Simulation summary

Compound & Space group & Functional & Result \\
\hline
cubic manganese gallium nitride & Pm$\bar{3}$m & r²SCAN & volume of the conventional unit cell (Z = 1) 63.40 Å³ \\
TiZrCN & R3m & GGA-PBEsol & volume of the conventional unit cell (hexagonal axes) 131.4 Å³; number of atoms in the cell 12 \\
cubic InAuRbCsCl$_6$ & F$\bar{4}$3m & PET-MAD-S 1.6 (machine-learned potential) & volume of the conventional unit cell (Z = 4) 1157 Å³; volume per atom 28.92 Å³ \\
tetragonal Al$_4$InPSb$_4$ & I$\bar{4}$ & MACE-MPA-0 (machine-learned potential) & volume of the conventional unit cell 572.8 Å³; number of formula units Z 2; volume per atom 28.64 Å³ \\
PbSc2RuO6 & R3 & HSE & volume of the conventional unit cell (hexagonal axes) 378.9 Å³; number of formula units Z 3; volume per atom 12.63 Å³ \\
Ti2Ni7 & Fmmm & r²SCAN & volume of the conventional unit cell 417.6 Å³; number of formula units Z 4 \\
tetragonal magnesium hafnate & P4mm & DFT-LDA & volume of the conventional unit cell (5 atoms) 65.53 Å³ \\
Ga2Al2N3Sb & Pm & PET-MAD-S 1.6 (machine-learned potential) & volume of the conventional unit cell 124.0 Å³; number of formula units Z 1 \\
tetragonal In$_2$Nd$_2$BaO$_7$ & P4$_2$/mnm & r²SCAN & volume of the conventional unit cell (Z = 4) 717.6 Å³ \\
orthorhombic Au$_4$PtPd & Amm2 & r²SCAN & volume of the conventional unit cell 200.4 Å³; number of formula units Z 2 \\
triclinic silicon(IV) oxide & P1 & GGA-PBEsol & volume of the conventional unit cell (12 atoms) 207.1 Å³ \\
orthorhombic SnTaV$_2$ & Cmcm & GGA-PBEsol & volume of the conventional unit cell (Z = 4) 254.1 Å³; volume per atom 15.88 Å³ \\